Calculated properties

## Ba2CaAg6 (P6/mmm)
r2SCAN results
remark: metallic, and in good metals electrons carry most of the heat
ratio of bulk modulus to shear modulus: 2.47
longitudinal wave velocity: 3.05 km s⁻¹
transverse sound velocity: 1.56 km s⁻¹
average sound velocity: 1.75 km s⁻¹
Debye temperature: 172 K
glass limit of κ_lat: 0.38 W/m-K

## CaAgScS3 (P2_1/m)
r2SCAN results
ratio of bulk modulus to shear modulus: 2.06
longitudinal wave velocity: 5.08 km s⁻¹
transverse sound velocity: 2.75 km s⁻¹
average sound velocity: 3.07 km s⁻¹
Debye temperature: 334 K
glass limit of κ_lat: 0.79 W/m-K

## C28H16Cd2N4O8 (P-1)
r²SCAN+rVV10 results
ratio of bulk modulus to shear modulus: 2.72
longitudinal wave velocity: 4.37 km s⁻¹
transverse sound velocity: 2.17 km s⁻¹
average sound velocity: 2.44 km s⁻¹
Debye temperature: 334 K
glass limit of κ_lat: 1.0 W/m-K

## ScMo3Fe8 (P3m1)
r2SCAN results
remark: metallic, and in good metals electrons carry most of the heat
ratio of bulk modulus to shear modulus: 1.85
longitudinal wave velocity: 6.07 km s⁻¹
transverse sound velocity: 3.40 km s⁻¹
average sound velocity: 3.79 km s⁻¹
Debye temperature: 475 K
glass limit of κ_lat: 1.3 W/m-K

## Sc3MnAl3Si2 (P-62m)
r2SCAN results
remark: metallic, and in good metals electrons carry most of the heat
ratio of bulk modulus to shear modulus: 1.33
longitudinal wave velocity: 7.61 km s⁻¹
transverse sound velocity: 4.67 km s⁻¹
average sound velocity: 5.15 km s⁻¹
Debye temperature: 596 K
glass limit of κ_lat: 1.4 W/m-K

## BaAg2SnSe2S2 (C2)
r²SCAN+rVV10 results
ratio of bulk modulus to shear modulus: 2.40
longitudinal wave velocity: 3.29 km s⁻¹
transverse sound velocity: 1.70 km s⁻¹
average sound velocity: 1.90 km s⁻¹
Debye temperature: 191 K
glass limit of κ_lat: 0.42 W/m-K

## Sr3Mn2N4 (Pnna)
r2SCAN results
ratio of bulk modulus to shear modulus: 2.00
longitudinal wave velocity: 5.39 km s⁻¹
transverse sound velocity: 2.95 km s⁻¹
average sound velocity: 3.29 km s⁻¹
Debye temperature: 392 K
glass limit of κ_lat: 1.0 W/m-K

## Fe4Al2C (I41/amd)
r2SCAN results
remark: metallic, and in good metals electrons carry most of the heat
ratio of bulk modulus to shear modulus: 1.82
longitudinal wave velocity: 6.67 km s⁻¹
transverse sound velocity: 3.76 km s⁻¹
average sound velocity: 4.18 km s⁻¹
Debye temperature: 555 K
glass limit of κ_lat: 1.6 W/m-K

## LaCuPF (P4/nmm)
r2SCAN results
remark: metallic, and in good metals electrons carry most of the heat
ratio of bulk modulus to shear modulus: 1.83
longitudinal wave velocity: 5.52 km s⁻¹
transverse sound velocity: 3.11 km s⁻¹
average sound velocity: 3.46 km s⁻¹
Debye temperature: 404 K
glass limit of κ_lat: 1.0 W/m-K

## Ca3Au4Al7 (C2/m)
r2SCAN results
remark: metallic, and in good metals electrons carry most of the heat
ratio of bulk modulus to shear modulus: 2.01
longitudinal wave velocity: 4.61 km s⁻¹
transverse sound velocity: 2.52 km s⁻¹
average sound velocity: 2.81 km s⁻¹
Debye temperature: 311 K
glass limit of κ_lat: 0.74 W/m-K

## V2NiPd (P4/mmm)
r2SCAN results
remark: metallic, and in good metals electrons carry most of the heat
ratio of bulk modulus to shear modulus: 2.16
longitudinal wave velocity: 5.90 km s⁻¹
transverse sound velocity: 3.15 km s⁻¹
average sound velocity: 3.52 km s⁻¹
Debye temperature: 447 K
glass limit of κ_lat: 1.2 W/m-K

## ZnAu2(CN)8·8H2O (P-1)
r²SCAN+rVV10 results
ratio of bulk modulus to shear modulus: 2.61
longitudinal wave velocity: 3.36 km s⁻¹
transverse sound velocity: 1.69 km s⁻¹
average sound velocity: 1.90 km s⁻¹
Debye temperature: 248 K
glass limit of κ_lat: 0.72 W/m-K

## CoIr4 (R-3m)
r2SCAN results
remark: metallic, and in good metals electrons carry most of the heat
ratio of bulk modulus to shear modulus: 1.65
longitudinal wave velocity: 5.50 km s⁻¹
transverse sound velocity: 3.18 km s⁻¹
average sound velocity: 3.53 km s⁻¹
Debye temperature: 440 K
glass limit of κ_lat: 1.2 W/m-K

## MgTi2VO6 (R3)
r²SCAN+U results
ratio of bulk modulus to shear modulus: 2.15
longitudinal wave velocity: 8.38 km s⁻¹
transverse sound velocity: 4.49 km s⁻¹
average sound velocity: 5.02 km s⁻¹
Debye temperature: 686 K
glass limit of κ_lat: 2.0 W/m-K

## YAgGa (Imm2)
r2SCAN results
remark: metallic, and in good metals electrons carry most of the heat
ratio of bulk modulus to shear modulus: 1.76
longitudinal wave velocity: 4.57 km s⁻¹
transverse sound velocity: 2.60 km s⁻¹
average sound velocity: 2.89 km s⁻¹
Debye temperature: 312 K
glass limit of κ_lat: 0.72 W/m-K

## Ba2La2Ge4O13 (C2/c)
r2SCAN results
ratio of bulk modulus to shear modulus: 2.01
longitudinal wave velocity: 4.69 km s⁻¹
transverse sound velocity: 2.56 km s⁻¹
average sound velocity: 2.86 km s⁻¹
Debye temperature: 343 K
glass limit of κ_lat: 0.89 W/m-K